diamond cubic Si, defect pair of a substitutional Pt dopant and a substitutional Zn dopant (Pt_Si–Zn_Si) / hybrid DFT (HSE06) (remark: shallow levels aren't counted) / highest stable charge 0 e / lowest stable charge -1 e
Tl5AsSe4Br2 (Amm2) / r²SCAN+rVV10 / energy above hull 44 meV/atom / cohesive energy 2.88 eV/atom / density 6.76 g/cm³ / formation energy with spin-orbit coupling -0.436 eV/atom
Si(111) with a Ta₅Si₃ overlayer, with Sb segregation / r²SCAN with HSE06 band edges (remark: this method failed its lab check) / electron barrier 0.45 eV / hole barrier 0.67 eV
Au5InSb (P4/mmm) / DFT (r2SCAN) / volume 20.3 Å³/atom
CaIn₂Ni₄Y₂ (C2/m) / DFT (r2SCAN) / permittivity at 633 nm (ε1) -3.3 / permittivity at 633 nm (ε2) 15
CoV₂O₆·4H₂O (C2/c) / r²SCAN+U / nearest neighbours (O–H) 0.97 Å / nearest neighbours (V–O) 1.65 Å / nearest neighbours (Co–O) 2.03 Å
K3GdSi2O7 (P63/mcm) / DFT (r2SCAN) / rms displacement at 298 K (K, c) 0.140 Å / rms displacement at 298 K (K, perpendicular to c) 0.125 Å / rms displacement at 298 K (Gd, c) 0.071 Å / rms displacement at 298 K (Gd, perpendicular to c) 0.068 Å / rms displacement at 298 K (Si, c) 0.070 Å / rms displacement at 298 K (Si, perpendicular to c) 0.074 Å
BeCoAlO4 (P4122), temperature: 300, mass of: Be, mass: 24.3 / Boltzmann equation in the hybrid HSE06, with Be's mass set to 24.3 / mean lattice thermal conductivity at 300 K by the Boltzmann equation in HSE06, with one element's mass changed 36.66 W/(m K) / lattice thermal conductivity in its best direction at 300 K by the Boltzmann equation in HSE06, with one element's mass changed 38.50 W/(m K) / lattice thermal conductivity in its worst direction at 300 K by the Boltzmann equation in HSE06, with one element's mass changed 35.74 W/(m K) / ratio of the best direction's lattice thermal conductivity to the worst's at 300 K by the Boltzmann equation in HSE06, with one element's mass changed 1.08 / mean lattice thermal conductivity with one isotope of each element at 300 K by the Boltzmann equation in HSE06, with one element's mass changed 36.80 W/(m K) / mean width of the phonons, as a share of their frequency, at 300 K by the Boltzmann equation in HSE06, with one element's mass changed 0.67 %